At the r²SCAN+U level, Mg2MnTa2O8 in C2/c, No. 15 shows a bulk modulus of 146 GPa.

At the HSE06+SOC level, valence-band holes in CdBeTe2 in Cm, No. 8 shows a Seebeck coefficient at 600 K (doping 1e+18 per cm³) of 494 μV/K, a Seebeck coefficient at 600 K (doping 1e+19 per cm³) of 302 μV/K, a Seebeck coefficient at 600 K (doping 1e+20 per cm³) of 147 μV/K and a Seebeck coefficient at 600 K (doping 1e+21 per cm³) of 61 μV/K.

According to r²SCAN+rVV10, RaSr5Se6 in C2/m, No. 12 has an energy above hull of 22 meV/atom, a cohesive energy of 4.64 eV/atom, a density of 4.93 g/cm³ and a formation energy with spin-orbit coupling of -2.343 eV/atom.

At the r²SCAN level, CuHg2AlTe4(1 0 1) surface in I-42m, No. 121 shows a surface energy of 0.25 J/m².

According to HSE, RbK3Na2As2 in P3m1 (-2% uniaxial strain along [11-20]) has a mean transverse strain of 0.561 %.

At the r²SCAN+rVV10 with HSE06 band edges level, Ge on Sb's site in GeSb2Te4 in R3m (site 3a at 0 0 0.24, in the growth that favours it most) (remark: Its formation energy is below zero at every Fermi level, so either the crystal takes up this defect in bulk, or a competing phase that would limit it isn't listed) shows a formation energy with Fermi level at valence band top (charge 0) of -0.27 eV and a formation energy with Fermi level at valence band top (charge -1) of -0.27 eV.

At the r²SCAN+rVV10 level, U2SbTe in R-3m, No. 166 shows a shear modulus of 28 GPa and a Young's modulus of 72 GPa.

According to r²SCAN, K2BaPuF8 in I-4m2, No. 119 has an energy of formation of -3.74 eV per atom.

At the r²SCAN level, YSc5 in Cm shows a bulk modulus of 53 GPa.

According to r²SCAN+SOC, BeGeAs2 in I-42d, No. 122 (remark: The undoped crystal's own electrons and holes change the coefficient by 10 μV/K or more up to 10¹⁸ per cm³ at 900 K, and the second set's often at heavier doping and lower temperature too. Those values hang on the gap, and on giving electrons and holes the same relaxation time. r2SCAN usually makes a gap too narrow. HSE06 gives these bands a gap of 1.19 eV) has a undoped conductivity over relaxation time (a, 600 K) of 0.0018 ×10¹⁸ per Ω m s, a undoped conductivity over relaxation time (a, 900 K) of 0.051 ×10¹⁸ per Ω m s, a undoped conductivity over relaxation time (c, 600 K) of 0.0012 ×10¹⁸ per Ω m s and a undoped conductivity over relaxation time (c, 900 K) of 0.037 ×10¹⁸ per Ω m s.

According to r²SCAN+U, Rb3LiPu2O9 in P-3m1, No. 164 has a sizes of spin moments (with spin-orbit coupling, Pu) of 1.21 μB.

At the r²SCAN level, high-pressure spodumene (LiAlSi2O6) shows a distance to the next valence band of 0.00 eV.

At the r²SCAN+rVV10 level, Rb2NdPuTe4 in P2/m, No. 10 shows a volume of 38.7 Å³ per atom.

According to r²SCAN, a film of CaGe on ZnO(0001) has an interface energy of -1.62 J/m².

According to r²SCAN, SrYO4 in Cm, No. 8 has a volume of 14.7 Å³ per atom.

According to HSE, FeSeO in P2_1/c, No. 14 has a lattice constant a of 5.333 Å, a lattice constant b of 5.237 Å, a lattice constant c of 5.349 Å, a density of 6.897 g/cm³, a mean distance to the nearest neighbour of 1.908 Å and a β of the conventional cell of 103.5 °.

At the r²SCAN+U level, the (010) surface of La3WO7 in P21/m (ending in La2O3 over 2 O, from the bulk band edges) shows a surface electron affinity of 0.77 eV.

At the r²SCAN level, VCrB4 in P6/mmm, No. 191 shows a field gradient Vzz (V) of 0.48 ×10²¹ V/m², a field gradient's asymmetry (V) of 0.00, a quadrupole coupling size (V) of 0.600 MHz, a highest NQR line (V) of 0.129 MHz, a field gradient Vzz (Cr) of 2.34 ×10²¹ V/m² and a field gradient's asymmetry (Cr) of 0.00.

According to BEEF-vdW, AgCu4In in F-43m, No. 216 has a volume of 15.2 Å³ per atom.

According to r²SCAN, Sc3Pd4 in R-3, No. 148 has an electrons per atom (filled shells, Sc 3d) of 1.7, a band centre from the Fermi level (filled shells, Sc 3d) of -2.58 eV, an electrons per atom (filled shells, Pd 4d) of 9.3 and a band centre from the Fermi level (filled shells, Pd 4d) of -3.58 eV.

According to r²SCAN, ScTi3 in Pmm2, No. 25 has a volume of 18.9 Å³ per atom.

At the r²SCAN level, ScCo5P2 in Immm, No. 71 shows an energy of formation of -0.52 eV per atom.

According to r²SCAN+rVV10, RbKSnCl4 in I4mm, No. 107 has an electrons per atom (filled shells, Sn 5p) of 1.4, an electrons per atom (filled shells, Cl 3p) of 5.6 and a band centre from the valence band top (filled shells, Cl 3p) of -3.80 eV.

According to r²SCAN, TiVS2 in P6_3/mmc, No. 194 has a shear modulus of 86 GPa and a Young's modulus of 204 GPa.

According to r²SCAN, AuRu(SO4)2 in P-1, No. 2 has an energy above hull of 33 meV/atom, a cohesive energy of 4.25 eV/atom, a density of 4.92 g/cm³ and a formation energy with spin-orbit coupling of -1.044 eV/atom.

According to GGA-PBEsol, LaPtGe3 in I4mm has a resistivity at 300 K of 18.4 μΩ cm.

According to HSE, the Mn_In defect in InPS4 in I-4, No. 82 has a transition level above valence band (0/-1) of 0.81 eV and a transition level below conduction band (0/-1) of 2.69 eV.

According to r²SCAN, Na2AcAlH8 in P2/m has a field gradient Vzz (Al) of 3.20 ×10²¹ V/m², a field gradient's asymmetry (Al) of 0.35, a quadrupole coupling size (Al) of 11.4 MHz and a highest NQR line (Al) of 3.33 MHz.

At the r²SCAN level, Cs4Cd2PbGe in Amm2, No. 38 shows an electrons per atom (filled shells, Cs 5p) of 6.0, a band centre from the valence band top (filled shells, Cs 5p) of -10.35 eV, an electrons per atom (filled shells, Cd 4d) of 10, a band centre from the valence band top (filled shells, Cd 4d) of -8.87 eV, an electrons per atom (filled shells, Pb 6s) of 1.8 and a band centre from the valence band top (filled shells, Pb 6s) of -7.89 eV.

According to r²SCAN+rVV10, α-Bi2Te3 has an energy of formation of -0.27 eV per atom. When Bi2Te3 (R-3m) is measured, the formation enthalpy is -18.7 kcal/mol (rhombohedral, 298 K).

At the r²SCAN shifted to the HSE06 gap level, BaSrCu2O4 in Amm2 shows a refractive index at long wavelengths of 2.20, an electronic permittivity of 4.83, a refractive index at 589 nm of 2.37, a birefringence at long wavelengths of 0.832, a birefringence at 589 nm of 1.156 and an onset of direct absorption at 1 per μm of 3.25 eV.

According to r²SCAN, Fe3Ni in Cmmm has a net moment of 2.21 μB per atom.